Computed values

[HSE06] Sr3SnSe [Pm-3m]: cell volume V = 194.3 Å³, number of formula units Z = 1
[HSE06] Gd3NiAg2 [P4/mmm]: cell volume V (6 atoms) = 139.5 Å³